{"formula": "ScCoB₄", "sg": "No. 55", "xc": "r2SCAN meta-GGA", "total magnetic moment [μB/formula unit]": 0.00}
{"formula": "MnO(OH)", "sg": "No. 9", "xc": "r2SCAN+U", "net moment [μB/formula unit]": 0.00}
{"formula": "Pt₂Si", "sg": "No. 194", "xc": "r2SCAN meta-GGA", "total magnetic moment [μB per formula unit]": 0.00}
{"formula": "K3CuCrO4", "sg": "Cmcm", "xc": "PBE+U", "remark": "another spin order may be lower", "net moment [μB/formula unit]": 4.00}
{"formula": "NbS2Cl2", "sg": "C2/m", "xc": "r2SCAN+rVV10", "total spin moment [μB/formula unit]": 0.00}
{"formula": "NbCrN2", "sg": "P-6m2", "xc": "LAK", "remark": "other calculations of this phase find no net moment", "magnetic moment [μB/formula unit]": 1.00}
{"formula": "SnGeSe₄", "sg": "No. 82", "xc": "r2SCAN+rVV10", "magnetic moment [μB per formula unit]": 0.00}
{"formula": "GdPt₂", "sg": "No. 227", "xc": "GGA-PBE", "remark": "in its own antiferromagnetic order", "magnetic moment [μB per formula unit]": 0.00}